MgBe2Zn3Se6 in P31m was studied in DFT-LDA, where its conventional cell volume equals 243.2 Å³ and its number of formula units Z equals 1.
1T-TiTe2 in P-3m1 was studied in vdW-DF3-opt2, where its conventional cell volume equals 78.90 Å³ and its number of atoms in the cell equals 3.
Within r²SCAN+rVV10, Hg4TeSe3 in Pmn21 is found to have a conventional cell volume (16 atoms) of 486.1 Å³.
B3 zinc monoxide was studied in DFT (PBEsol), where its conventional cell volume equals 94.74 Å³, its number of atoms in the cell equals 8 and its volume per atom equals 11.84 Å³.
Within r2SCAN meta-GGA, Mn2Pt2Si in I4/mmm is found to have a conventional cell volume of 144.4 Å³ and a number of atoms in the cell of 10.
Within PET-OMat-S (machine-learned potential), Cd2Mg2SeTe3 in Pmm2 is found to have a conventional cell volume of 268.2 Å³ and a number of formula units Z of 1.
LaRh2GaSi in P4/nmm was studied in r2SCAN meta-GGA, where its conventional cell volume (10 atoms) equals 180.5 Å³.
Within MACE-MPA-0+D3(BJ) (machine-learned potential), Ga3Al2P4Sb in C2 is found to have a conventional cell volume of 433.2 Å³, a number of atoms in the cell of 20 and a volume per atom of 21.66 Å³.
MgCdSTe in Pmc2_1 was studied in DFT (PBEsol), where its conventional cell volume equals 226.5 Å³ and its number of atoms in the cell equals 8.
Within r2SCAN meta-GGA, CuZn2PS in P42/nmc is found to have a conventional cell volume of 698.0 Å³, a number of formula units Z of 8 and a volume per atom of 17.45 Å³.
Within r2SCAN meta-GGA, LaOs2Ge2 in I4/mmm is found to have a conventional cell volume (10 atoms) of 188.9 Å³.
CuSiO in P-1 was studied in r2SCAN meta-GGA, where its conventional cell volume (45 atoms) equals 612.9 Å³.
Within EAM (force field), Ag in Im-3m is found to have a conventional cell volume of 35.34 Å³ and a number of atoms in the cell of 2.
Within r²SCAN+rVV10, NiMnSe2 in R3m is found to have a conventional cell volume (hexagonal axes, Z = 3) of 258.0 Å³.
ScZrPt4 in F-43m was studied in DFT (PBEsol), where its conventional cell volume (Z = 4) equals 408.7 Å³.
Within DFT (PBEsol), MgY2ScP in P4/mmm is found to have a conventional cell volume (5 atoms) of 136.8 Å³.
Within r2SCAN meta-GGA, Pb5SSeTe3 in R3m is found to have a conventional cell volume (hexagonal axes) of 959.0 Å³ and a number of atoms in the cell of 30.
Within r2SCAN meta-GGA, La3CoAl3Si2 in P-62m is found to have a conventional cell volume (Z = 1) of 194.9 Å³.
SiH3Br in P21/c was studied in r²SCAN+D4, where its conventional cell volume equals 346.2 Å³, its number of formula units Z equals 4 and its volume per atom equals 17.31 Å³.
Within DFT (PBE), iridium monosilicide in P2_13 is found to have a conventional cell volume (Z = 4) of 107.7 Å³ and a volume per atom of 13.46 Å³.
BaIn in Cmcm was studied in HSE06 hybrid DFT (remark: doubtful: it relaxed to a cell whose proportions differ from the given one's by over 8%), where its conventional cell volume equals 331.0 Å³ and its number of atoms in the cell equals 8.
Within DFT-LDA, Ca3SnTe4 in Pm-3m is found to have a conventional cell volume of 243.6 Å³ and a number of formula units Z of 1.
Within r²SCAN+rVV10, BaSrI4 in Pmc2_1 is found to have a conventional cell volume of 480.5 Å³ and a number of formula units Z of 2.
Within PET-MAD-S 1.6 (machine-learned potential), platinum monogermanide in P2_13 is found to have a conventional cell volume (Z = 4) of 131.9 Å³.